Simulation summary

| Compound | Symmetry | Case | Theory | Remark | ω_max(Γ) [1/cm] |
|---|---|---|---|---|---|
| AgZn2MnSe4 | I-42m | - | DFT (r2SCAN) | without LO-TO splitting | 244 |
| LaGaIn₂O₆ | R-3 | - | DFT (PBEsol) | without LO-TO splitting | 579 |
| MgCdTe2 | P4/mmm | - | DFT (PBEsol) | without LO-TO splitting | 159 |
| La3CuSnSe7 | P63 | +2.4% biaxial strain in the (0001) plane, other dimensions held | DFT (r2SCAN) | without LO-TO splitting | 256 |
| Sr₂Ir₂AlSi | P4mm | biaxial ε∥ = -4.5%, (001) plane | DFT (r2SCAN) | without LO-TO splitting | 400 |
| Cs₂Sb₂SeTe₃ | P1 | - | MACE-MPA-0 (machine-learned potential) | without LO-TO splitting | 205 |
| Zr2Pt2Se7Te | P3m1 | - | HSE06+D3(BJ) | without LO-TO splitting | 279 |
| AgGeO(AsO₄) | C2/c | - | DFT (r2SCAN) | without LO-TO splitting | 896 |
| Pt₂SSe₃ | P-3m1 | - | r2SCAN+rVV10 | without LO-TO splitting | 323 |
| BiCuTe₂ | Pnma | - | r2SCAN+rVV10 | without LO-TO splitting | 177 |
| TiTa₂CN₂ | P-3m1 | - | HSEsol | without LO-TO splitting | 715 |
| Sr4ZnCdBi4 | Cm | +1.2% biaxial strain in the (001) plane | DFT (r2SCAN) | without LO-TO splitting | 149 |
| BiIn2SbTe6 | Pm | +1.5% biaxial strain in the (001) plane | rVV10 | without LO-TO splitting | 138 |
| W₂Nb₂Si₃Ge | Pm | - | PET-OMAD-S (machine-learned potential) | without LO-TO splitting | 427 |
| In₂SnS | I-42d | ε_[110] = +1.5%, uniaxial | DFT (r2SCAN) | without LO-TO splitting | 223 |
| KBS₂O₈ | P4/ncc | - | DFT (r2SCAN) | without LO-TO splitting | 1410 |
| CaBiS2Br | C2/m | +3% biaxial strain in the (010) plane, other dimensions held | DFT (r2SCAN) | without LO-TO splitting | 301 |
| AgHg₂GaS₄ | I-42m | biaxial ε∥ = -1%, (001) plane | DFT (r2SCAN) | without LO-TO splitting | 332 |
| Eu₂PdH₄ | Pnma | - | DFT (r2SCAN) | without LO-TO splitting | 1471 |
| MoZn4 | Im-3m | - | HISS | doubtful; without LO-TO splitting | 258 |
| Fe(SeO₃)F | P2₁/c | - | r2SCAN+U | without LO-TO splitting | 846 |
| Si₄GeSn₃ | R3m | biaxial ε∥ = +1%, (0001) plane | DFT (PBEsol) | without LO-TO splitting | 442 |
| ScIn₃AlN₅ | Imm2 | - | MACE-MPA-0 (machine-learned potential) | without LO-TO splitting | 634 |
| LiCaBO₃ | P-1 | - | MACE-MPA-0+D3(BJ) (machine-learned potential) | without LO-TO splitting | 1222 |